Calculated properties

Formula & Space group & Theory & Remark & Result \\
\hline
Pr$_{3}$InO & Pm-3m, cubic & r2SCAN & 4f moments left out & magnetic moment 0.00 μB per formula unit \\
hexagonal Bi$_{2}$Ge$_{2}$Te$_{5}$ & P-3m1, trigonal & rev-vdW-DF2 & - & total magnetic moment 0.00 μB per formula unit \\
RuNb$_{3}$CrN$_{5}$ & Imm2, orthorhombic & r2SCAN & another spin order may be lower & total magnetic moment 3.42 μB per formula unit \\
CoPO4·H2O & C2/c & r2SCAN+U & - & total magnetic moment 0.00 μB/formula unit \\
PtAu2 & I4/mmm & r2SCAN & - & magnetic moment 0.00 μB per formula unit \\
Ca$_{3}$CdO$_{4}$ & Pm-3m, cubic & HSE06 & - & net magnetic moment 0.00 μB per formula unit \\
Gd$_{5}$Ni$_{2}$Al$_{2}$ & Pbam, orthorhombic & PBE+U & another spin order may be lower & magnetic moment 36.95 μB per formula unit \\
BaPb5 & P6/mmm & r2SCAN+rVV10 & - & net moment 0.00 μB/formula unit \\
Fe$_{3}$CuCo$_{4}$Mn$_{4}$Ni$_{4}$ & I4mm, tetragonal & PBEsol & another spin order may be lower & magnetic moment 31.23 μB/formula unit \\
FePSe & Pmn2$_{1}$, orthorhombic & r2SCAN & - & net moment per formula unit 0.00 μB \\
MnFe$_{2}$PtCo$_{2}$ & P2/m, monoclinic & r2SCAN & another spin order may be lower & total spin moment 14.26 μB/formula unit \\
SbTe$_{2}$ & P-3m1, trigonal & rev-vdW-DF2 & - & magnetic moment 0.00 μB/formula unit \\